At the r2SCAN level, Sn2Cu2HfSc (#156) shows a reflectance (λ = 450 nm) of 45 %, a reflectance (λ = 550 nm) of 52 %, a reflectance (λ = 633 nm) of 53 % and a reflectance (λ = 650 nm) of 53 %.
At the r²SCAN+SOC level, positive charge carriers (holes) in YInO3 (yttrium indium oxide) (#167) shows a max. power factor/τ (T = 300 K) of 33 ×10¹⁰ W/(m K² s), a max. power factor/τ (T = 600 K) of 56 ×10¹⁰ W/(m K² s) and a max. power factor/τ (T = 900 K) of 66 ×10¹⁰ W/(m K² s).
According to r2SCAN, pyrite-type MgSe2 has a mean atomic volume of 22 Å^3/atom.
At the r²SCAN+rVV10 with HSE06 band edges level, antisite Se on the Zn sublattice in ZnMg3Se4 (#215) (at the chemical potential limit most favorable to the defect) shows a formation energy (E_F = E_g/2) of 1.69 eV.
At the r2SCAN level, InSrBa2 (#82) shows a mean atomic volume of 49 Å^3/atom.
According to r²SCAN+rVV10, amorphous Ge17Se68Te15 (remark: a learned potential made the glass) has a static dielectric constant κ of 11.2.
According to r²SCAN+rVV10, IrNaKBr6 (#149) has a site-projected magnetic moment of Ir of 0.49 Bohr magnetons and a site-projected magnetic moment of Br of 0.05 Bohr magnetons.
According to PBEsol, LaBaF5 (#15) has a theoretical maximum gap around the Fermi energy of 6.772 eV and a theoretical HOMO-LUMO gap of 6.772 eV.